DFT results

PdIn2Br4Cl2 in I4/mmm, -1.5% uniaxial strain along [001] by PBEsol+DMFT => γel 2.529 mJ/(mol K²)
WTi₂S₆ in No. 12 by PBEsol+DMFT => γel 11.142 mJ/(mol K²)
NaAg(CN)₂ in No. 15 by r²SCAN => heat capacity at constant volume (50 K) 37.2 J/(mol K), heat capacity at constant volume (100 K) 70.8 J/(mol K), heat capacity at constant volume (200 K) 107.4 J/(mol K), heat capacity at constant volume (298 K) 120.0 J/(mol K), heat capacity at constant volume (600 K) 132.0 J/(mol K), heat capacity at constant volume (1000 K) 139.2 J/(mol K)
W₆₁Si₃₉ glass (at.%) by r²SCAN (remark: a learned potential made the glass) => density of states at the Fermi level 0.49 per eV per atom, Sommerfeld constant from the bare density of states 1.4 ×10⁻⁴ k_B/K per atom
Ti₆TaSn₃ in No. 11 by r²SCAN => E_above_hull 69 meV/atom, E_coh per atom 4.86 eV per atom, density of states at the Fermi level 0.67 per eV per atom, bare linear specific-heat coefficient γb 15.8 mJ/(mol K²), calculated density 7.46 g cm⁻³, heat of formation with spin-orbit effects included -0.280 eV per atom
Sr₂CaMg₃ in No. 123 by r²SCAN => E_above_hull 38 meV/atom, E_coh per atom 1.86 eV per atom, density of states at the Fermi level 0.87 per eV per atom, bare linear specific-heat coefficient γb 12.30 mJ/(mol K²), calculated density 2.27 g cm⁻³
(H3O)Nd(SO4)2 in P21/c by r²SCAN+rVV10 => entropy of lattice vibrations at 50 K 16 J/(mol K), entropy of lattice vibrations at 100 K 63 J/(mol K), entropy of lattice vibrations at 200 K 156 J/(mol K), entropy of lattice vibrations at 298 K 232 J/(mol K), entropy of lattice vibrations at 600 K 411 J/(mol K), entropy of lattice vibrations at 1000 K 570 J/(mol K)
manganese distannide (MnSn₂) in No. 140 by r²SCAN, quasi-harmonic to first order, at constant pressure, with the electrons' part, if any => CP (r²SCAN, T = 300 K) 76.8 J/(mol K)
YPbSn in No. 63 by r²SCAN => E_above_hull 0.0 meV/atom, E_coh per atom 3.98 eV per atom, density of states at the Fermi level 0.42 per eV per atom, bare linear specific-heat coefficient γb 3.00 mJ/(mol K²), calculated density 8.33 g cm⁻³, heat of formation with spin-orbit effects included -0.590 eV per atom
LiBa3GaP2H2S in Pmm2 by a learned potential, harmonic, on a structure that the potential relaxed and DFT didn't => upper-to-lower edge frequency ratio of the lowest phonon band gap (machine-learning potential, 1 if no gap) 1.24, MLIP zero-point energy E_ZPE 58.7 meV/atom, MLIP vibrational entropy S_vib at 298 K 280 J/(mol K)
Fe₃Sn₇ in No. 229, double counting: fixed, bands: r2scan, kelvin: 600 by r²SCAN+DMFT at 600 K with a fixed double counting => proportion of states on the magnetic ions at the poorer edge of the DMFT band gap, defined as 0 if the gap is absent or set by a broad band 0.00 %, electronic heat capacity coefficient by DMFT 68 mJ/(mol K²)
Er6Co30P19 in P-6 by r²SCAN => E_above_hull 7 meV/atom, density of states at the Fermi level 0.34 per eV per atom, bare linear specific-heat coefficient γb 44.0 mJ/(mol K²), calculated density 8.58 g cm⁻³, M_tot (excl. 4f) 8.81 μB per formula unit
Nb₄Rh₅Ga in No. 47 by r²SCAN => E_above_hull 63 meV/atom, E_coh per atom 6.07 eV per atom, density of states at the Fermi level 0.70 per eV per atom, bare linear specific-heat coefficient γb 16.4 mJ/(mol K²), calculated density 10.36 g cm⁻³
Zr5Ir4Co in P4/mmm by PBEsol+DMFT => γel 26.90 mJ/(mol K²)
Sc₃HfSi₈ in No. 25 by r²SCAN => E_above_hull 48 meV/atom, E_coh per atom 5.18 eV per atom, density of states at the Fermi level 0.29 per eV per atom, bare linear specific-heat coefficient γb 8.2 mJ/(mol K²), calculated density 4.47 g cm⁻³, heat of formation with spin-orbit effects included -0.529 eV per atom
CrFe in No. 129 by r²SCAN => E_above_hull 211 meV/atom, E_coh per atom 3.87 eV per atom, density of states at the Fermi level 0.60 per eV per atom, bare linear specific-heat coefficient γb 2.82 mJ/(mol K²), calculated density 7.28 g cm⁻³
Ti₃NbRh₂ in No. 123 by r²SCAN => E_above_hull 41 meV/atom, E_coh per atom 5.80 eV per atom, density of states at the Fermi level 0.71 per eV per atom, bare linear specific-heat coefficient γb 10.08 mJ/(mol K²), calculated density 7.88 g cm⁻³
SiGe in No. 51 by r²SCAN => lowest optical phonon frequency at Γ (imaginary shown as negative) 108.7 1/cm, directionally averaged linear coefficient of thermal expansion (CTE) at 300 K 4.245 10⁻⁶/K, Grüneisen constant γ at 300 K 0.647, Cp at 300 K 42.90 J/(mol K), 298.15 K entropy 49.34 J/(mol K)
AsSBr in No. 14 by r²SCAN+rVV10 => heat capacity at constant volume (50 K) 28.5 J/(mol K), heat capacity at constant volume (100 K) 48.0 J/(mol K), heat capacity at constant volume (200 K) 64.2 J/(mol K), heat capacity at constant volume (298 K) 69.6 J/(mol K), heat capacity at constant volume (600 K) 73.5 J/(mol K), heat capacity at constant volume (1000 K) 74.4 J/(mol K)
ZrCuP in No. 187 by r²SCAN => E_above_hull 85 meV/atom, E_coh per atom 5.28 eV per atom, density of states at the Fermi level 0.11 per eV per atom, bare linear specific-heat coefficient γb 0.81 mJ/(mol K²), calculated density 6.78 g cm⁻³
pyrochlore yttrium zirconate (Y2Zr2O7) by r²SCAN, harmonic => edge wavenumber ratio ν_high/ν_low for the first gap in the r2SCAN lattice vibration spectrum (1 in the absence of a gap) 1.05, zero-point energy (r2SCAN) 60.6 meV/atom, lattice vibrational entropy (r2SCAN, T = 298 K) 241 J/(mol K)
TaMoAs₂ in No. 44, -2% (100) biaxial strain by PBEsol+DMFT => γel 3.596 mJ/(mol K²)
Au₄SnSb₃ in No. 221 by r²SCAN => E_above_hull 25 meV/atom, E_coh per atom 3.11 eV per atom, density of states at the Fermi level 0.42 per eV per atom, bare linear specific-heat coefficient γb 7.92 mJ/(mol K²), calculated density 11.41 g cm⁻³, heat of formation with spin-orbit effects included -0.039 eV per atom
Mg₂Zn₇ in No. 166 by r²SCAN => E_above_hull 32 meV/atom, E_coh per atom 1.61 eV per atom, density of states at the Fermi level 0.25 per eV per atom, bare linear specific-heat coefficient γb 5.31 mJ/(mol K²), calculated density 5.87 g cm⁻³
WNi₄Al₃ in No. 139 by PBEsol+DMFT => γel 11.680 mJ/(mol K²)
MgCd₃Te₄ in No. 215 by r²SCAN+rVV10 => mean atomic volume Vat (T = 300 K) 34.44 Å³/atom, crystal density (300 K) 5.25 g cm⁻³, static-lattice bulk modulus 42 GPa, modulus of hydrostatic compression at a temperature of 0 K 41 GPa, modulus of hydrostatic compression at a temperature of 300 K 41 GPa, Cp(300 K) 193.6 J/(mol K)
Ag₃Pd₃Se₈ in No. 166 by r²SCAN => E_above_hull 75 meV/atom, E_coh per atom 3.12 eV per atom, density of states at the Fermi level 0.64 per eV per atom, bare linear specific-heat coefficient γb 21.0 mJ/(mol K²), calculated density 6.68 g cm⁻³
Hf₂SnGeO₈ in No. 65 by GGA-PBEsol => lowest optical phonon frequency at Γ (imaginary shown as negative) 81.85 1/cm, average electronic part of the relative permittivity 4.610, directionally averaged linear coefficient of thermal expansion (CTE) at 300 K 3.593 10⁻⁶/K, Grüneisen constant γ at 300 K 0.854, Cp at 300 K 226.9 J/(mol K), 298.15 K entropy 219.5 J/(mol K)
(Al₂O₃)₀.₄₆(ZrO₂)₀.₅₄ glass by r²SCAN+rVV10 (remark: a learned potential made the glass) => lattice vibrational entropy at 300 K 1.84 k_B per atom, ZPE 81.9 meV/atom
Ca₂RhZn₂ in No. 71 by r²SCAN => E_above_hull 20 meV/atom, E_coh per atom 2.92 eV per atom, density of states at the Fermi level 0.44 per eV per atom, bare linear specific-heat coefficient γb 5.15 mJ/(mol K²), calculated density 4.87 g cm⁻³
TiMoSi₄ in No. 22 by r²SCAN, harmonic, at constant volume => r2SCAN harmonic phonon heat capacity at 298 K 126.6 J/(mol K)
RuAl₂ in No. 139 by PET-OMAD-S (machine-learned potential) => 298.15 K entropy 67.89 J/(mol K)